monoclinic SbAsO3 (space group No. 14) by r2SCAN -> E_f -1.35 eV per atom
orthorhombic Ca3Ni2Rh7B6 (space group No. 65), spin-unpolarized by r2SCAN -> E_f -0.58 eV per atom
rhombohedral CsGa7 (space group No. 166) by r2SCAN -> E_f -0.16 eV per atom
trigonal SnSbTe (space group No. 156) by r2SCAN+rVV10 -> E_f -0.17 eV per atom
cubic TiO2 (space group No. 225) by r2SCAN -> E_f -3.10 eV per atom [experimental value: TiO2 (phase not stated): formation enthalpy -944.7 kJ/mol (298 K)]
tetragonal TiMo5Pt2 (space group No. 115) by r2SCAN+rVV10 (remark: doubtful: it includes the strain energy of another functional's geometry) -> E_f -0.25 eV per atom
triclinic TaNbO5 (space group No. 2) by PBE -> E_f -2.73 eV per atom
monoclinic ordered Ga0.75Al0.25P0.5As0.5 (space group No. 8) by PBE -> E_f -0.42 eV per atom
orthorhombic NaRhTiO4 (space group No. 36) by r2SCAN -> E_f -2.17 eV per atom
monoclinic Cs4CdP2 (space group No. 12) by r2SCAN+rVV10 -> E_f -0.41 eV per atom
cooperite (PtS) by PBEsol -> E_f -0.42 eV per atom [experimental value: formation enthalpy -81.6 kJ/mol (cooperite)]
K2BaBr4 (space group I-42d) by r2SCAN+rVV10 -> E_f -2.22 eV per atom